GGA-PBEsol predicts that MnRuRhGa in R3m has an atomic volume of 13.1 Å3/atom.

r²SCAN gives trigonal Y6NiSi2S14 in P3, #143 an effective hole mass parallel to the ab plane of 3.8 m_0 and a hole effective mass along c of 6.7 m_0.

r2SCAN+rVV10 shifted to the HSE06 gap gives triclinic C16H28MnN10O10 in P-1, #2 a static refractive index n(0) of 1.61, a high-frequency dielectric constant ε_∞ of 2.60, a refractive index at a wavelength of 589 nm of 1.63, a long-wavelength birefringence of 0.128, a birefringence (λ = 589 nm) of 0.136 and an Abbe number of 51.

r2SCAN+rVV10 predicts that Magnéli phase V5O9 in P-1 has a total magnetic moment per atom of 0.50 μ_B/atom.

B3LYP predicts that orthorhombic tungsten telluride WTe2 in Pmn21, #31 (remark: it relaxed far from the starting structure) has a total magnetic moment per atom of 0.00 μ_B/atom.

r2SCAN+U predicts that orthorhombic magnesium cobalt vanadium oxide Mg14CoVO16 in Pmmm, #47 (at T = 600 K) has an a-axis lattice thermal conductivity of 16 W m⁻¹ K⁻¹, a lattice thermal conductivity along [010] of 15 W m⁻¹ K⁻¹ and a κ_L,c of 15 W m⁻¹ K⁻¹.

r²SCAN predicts that MgV2Ru3 in P4/mmm has an electric field gradient (EFG) V_zz at magnesium nuclei of 0.11 ×10²¹ V/m², an EFG asymmetry parameter η at the Mg site of 0.00, a magnitude of the Mg quadrupole coupling constant of 0.528 MHz, a frequency of the uppermost Mg NQR line of 0.158 MHz, an electric field gradient (EFG) V_zz at vanadium nuclei of 1.59 ×10²¹ V/m² and an EFG asymmetry parameter η at the V site of 0.00.

r²SCAN predicts that Li2WO4-IV in C2/c has an average Bader charge of Li of 0.91 e, an average Bader charge of W of 3.10 e and an average Bader charge of O of -1.23 e.

r²SCAN predicts that trigonal lanthanum bismuth oxide La2Bi4O9 in P-3c1, #165 has an effective hole mass parallel to the ab plane of 0.74 m_0 and a hole effective mass along c of 2.0 m_0.

r²SCAN predicts that orthorhombic strontium ruthenium oxide Sr2RuO5 in Pnma, #62 (remark: has imaginary modes) has a maximum imaginary frequency in the phonon spectrum (given as negative) of -164 1/cm.

HSE predicts that monoclinic CuTeSeI in P21/c, #14 has a calculated minimum direct band gap of 1.47 eV.

r²SCAN predicts that orthorhombic zinc gallium fluoride ZnGaF5 in Immm, #71 (remark: has imaginary modes; without LO-TO splitting) has a highest Γ-point phonon frequency of 678 1/cm.

r²SCAN predicts that tetragonal copper palladium aluminum selenide Cu2PdAlSe4 in I-42m, #121 has an electric field gradient (EFG) V_zz at copper nuclei of -0.53 ×10²¹ V/m², an EFG asymmetry parameter η at the Cu site of 0.00, a magnitude of the Cu quadrupole coupling constant of 2.82 MHz, a frequency of the uppermost Cu NQR line of 1.41 MHz, an electric field gradient (EFG) V_zz at aluminum nuclei of -0.54 ×10²¹ V/m² and an EFG asymmetry parameter η at the Al site of 0.00.

GGA-PBEsol gives orthorhombic scandium indium yttrium nitride Sc2InYN4 in Cmmm, #65 a heat of formation of -1.38 eV atom⁻¹.

r²SCAN predicts that orthorhombic SmOF in Pnma, #62 has a d_NN(Sm–O) of 2.30 angstrom and a d_NN(Sm–F) of 2.39 angstrom.

r2SCAN+rVV10 with HSE06 band edges predicts that Cs2SnCl6 (100) (Fm-3m) on BiVO4 (010) (Pbcn) has a VBM of Cs2SnCl6 relative to BiVO4 of 0.838 eV and a CBM of Cs2SnCl6 relative to BiVO4 of 1.21 eV.

r2SCAN with HSE06 band edges gives Ni4B3 on AlN(0001) (remark: this method failed its lab check) an electron injection barrier of 3.01 eV and a hole injection barrier of 2.59 eV.

r2SCAN + spin-orbit coupling predicts that monoclinic barium strontium aluminum arsenide Ba2SrAl2As4 in C2/m, #12 has a hole-band spin splitting of 0.00 meV, a spin-splitting coefficient α_VB of 0.00 eV Å, a spin splitting of the conduction band of 0.00 meV and a coefficient α of the linear-in-k spin splitting in the conduction band of 0.00 eV Å.

r²SCAN gives tetragonal yttrium scandium indium nitride Y2ScInN4 in P4mm, #99 (-1% (001) biaxial strain) an E(ε) − E(0) of 3.035 meV/atom and a mean biaxial stress (tension positive) of -3.436 GPa.

r2SCAN and r2SCAN+rVV10 predicts that monoclinic Y3NTe3 in P21/c, #14 has a frequency of the highest polar LO mode of 578 1/cm.

r2SCAN+rVV10 gives monoclinic Cs2ThBr2Cl4 in C2/m, #12 a Br 4p-band center vs. VBM (occupied states) of -0.69 eV, a number of electrons in occupied 3p states per Cl atom of 5.5 and a Cl 3p-band center vs. VBM (occupied states) of -1.28 eV.

r²SCAN gives orthorhombic Mg-Cu compound MgCu5 in Cmmm, #65 a shortest Cu–Cu distance of 2.51 angstrom and a d_NN(Mg–Cu) of 2.61 angstrom.

r²SCAN predicts that hexagonal zirconium nickel sulfide Zr6NiS2 in P-62m, #189 has an average Bader charge of Zr of 0.87 e, an average Bader charge of Ni of -1.88 e and an average Bader charge of S of -1.68 e.

r²SCAN gives rhombohedral CdAl4P4Se in R3m, #160 a frequency of the most intense IR-active phonon of 429 1/cm, an infrared intensity I_IR of the strongest IR-active phonon of 2771 km/mol, a total infrared absorption intensity of 4508 km/mol and a frequency of the highest polar LO mode of 480 1/cm.

r2SCAN with HSE06 band edges gives Mn on As's site in PbAs2O6 in P-31m (remark: further charges may be stable) a ZPL energy for hole capture by the -2 charge state of 3.03 eV, an E_rel (h⁺ capture at q = -2) of 1.30 eV, a mean energy of the phonons coupled to hole capture by a centre of charge -2 of 57 meV, a lower-bound Huang-Rhys factor for capture of a hole by the defect with charge -2 of 22.9, a classical hole capture barrier (q = -2) of 0.57 eV and a peak photon energy emitted if hole capture by the -2 charge state is radiative of 1.73 eV.

HSE gives a Br_{i} center in a-ZrO2 (remark: this method missed its lab check; a learned potential made the glass; only 3 of 6 sites gave a value) a standard deviation over sites of the vertical charge transition level above the VBM, charge +1 to 0 of 0.20 eV.

HSE12s gives tetragonal EuCuSF in P4/nmm, #129 (remark: without LO-TO splitting) a highest Γ-point phonon frequency of 322 1/cm.

r²SCAN gives rhombohedral gold indium tin antimonide Au4In3Sn3Sb2 in R3m, #160 (+1% (0001) biaxial strain) a cell length a of 4.699 angstrom, a lattice parameter c of 47.34 angstrom, a volumetric mass density of 9.531 g/cm3, an avg. NN distance r_NN of 2.869 angstrom, a shortest bond length from In to its first coordination sphere of 2.810 angstrom and a distance from indium to the furthest atom in its first coordination sphere of 3.409 angstrom.

r²SCAN gives rhombohedral IrNb3(PO4)6 in R3, #146 a calculated direct band gap deformation potential ∂E_g,dir/∂ln V of -0.38 eV and a bulk modulus under hydrostatic loading of 62.7 GPa.

r2SCAN with HSE06 band edges predicts that a Li_{Ca} center in orthorhombic calcium gallium sulfide CaGa2S4 in Fddd, #70 (8b site (0.12, 0.12, 0.62), under growth conditions most favorable to the defect) (remark: further charges may be stable) has a defect formation energy at mid-gap of 0.28 eV.

r²SCAN predicts that trigonal bismuth osmium technetium oxide BiOsTcO6 in P-31c, #163 has a calculated energy band gap of 1.16 eV.

r²SCAN predicts that monoclinic potassium sodium copper fluoride KNa2CuF6 in P21/c, #14 has a hull distance of 46 meV/atom, a cohesive energy of the solid of 3.74 eV atom⁻¹ and a volumetric mass density of 3.18 g/cm3.